DFT (r2SCAN) run on Ru₇CoSc₄Sb₄ [P-43m, #215] (remark: the magnetic order is undecided) finished: magnetic moment = 1.11 μB/formula unit
DFT (PBEsol) run on Ti4MnSe8 [R-3m] (remark: other calculations of this phase find no net moment) finished: magnetic moment = 4.69 μB/formula unit
DFT (r2SCAN) run on HfScGd₂CaKO₈ [P-42₁m, #113] (remark: the magnetic order is undecided) finished: magnetic moment = 0.00 μB/formula unit
DFT (r2SCAN) run on L10 NiFe [P4/mmm] finished: magnetic moment = 3.54 μB/formula unit
DFT (PBEsol) run on AgCeGe [P6₃mc, #186] (remark: other calculations of this phase find no net moment) finished: magnetic moment = 0.97 μB/formula unit
DFT (PBE) run on CuCo [P-6m2, #187] finished: magnetic moment = 1.58 μB/formula unit
DFT (r2SCAN) run on WPN₃ [P-62m, #189] (remark: the magnetic order is undecided) finished: magnetic moment = 0.61 μB/formula unit
r2SCAN+rVV10 run on Au₂SrSiSe₄ [C222₁, #20] finished: magnetic moment = 0.00 μB/formula unit
optB86b-vdW run on Se8IBr [P1] finished: magnetic moment = 0.00 μB/formula unit
r2SCAN+rVV10 run on rock-salt ScAs finished: magnetic moment = 0.00 μB/formula unit
DFT (PBE) run on Al₄IrCeSi₂ [P4/mmm, #123] finished: magnetic moment = 0.00 μB/formula unit
hybrid DFT (HSE06) run on IrLuO₄ [Pnnm, #58] finished: magnetic moment = 0.00 μB/formula unit
DFT (r2SCAN) run on Ga₃RhU₂ [P6₃/mmc, #194] finished: magnetic moment = 0.00 μB/formula unit
DFT (PBEsol) run on Cu₉BaGe₄ [I4/mcm, #140] finished: magnetic moment = 0.00 μB/formula unit
DFT (r2SCAN) run on Na2CuP2O7 [C2/c] finished: magnetic moment = 0.00 μB/formula unit
hybrid DFT (HSE06) run on VNi5P [P4/mmm] (remark: another spin order may be lower) finished: magnetic moment = 2.10 μB/formula unit